{"formula": "Y2CS", "sg": "R-3m, rhombohedral", "case": "T/K = 300", "xc": "r²SCAN", "third-order force as a percentage of the second-order force for classical thermal displacements": 13, "percent 4-phonon contribution to τ⁻¹ of heat-carrying phonons": 6, "percentage of lattice thermal conductivity from wave-like tunnelling": 1}